Simulation summary

- Cs₁₂Ag₅BiAuTa₅Te₂₀Se₄ (F222): r²SCAN+rVV10 total spin moment per formula unit 0.00 μB
- Tl₃AgU₂Se₆ (C2/m): r²SCAN+rVV10 total spin moment per formula unit 4.00 μB
- Ti2ReCu2 (I4/mmm): r2SCAN total spin moment per formula unit 0.00 μB
- cubic CrN: r2SCAN total spin moment per formula unit 0.00 μB
- MgZr₂I₄Cl₂ (P3̄m1): r²SCAN+rVV10 total spin moment per formula unit 0.00 μB
- PdNi₂Al (P4/mmm): LDA total spin moment per formula unit 0.31 μB
- Ni2TeS (P1): r²SCAN+rVV10 total spin moment per formula unit 0.00 μB
- BaBiF₆ (C222): r²SCAN+rVV10 total spin moment per formula unit 0.00 μB
- Nb₅Si₃C Nowotny phase: PBE total spin moment per formula unit 0.00 μB
- V₃Al₂C (P4₁32): r2SCAN total spin moment per formula unit 0.00 μB
- D019 TiCo₃: r2SCAN (remark: doubtful) total spin moment per formula unit 3.20 μB
- KCaPuF6 (P-31c): r²SCAN+U total spin moment per formula unit 5.00 μB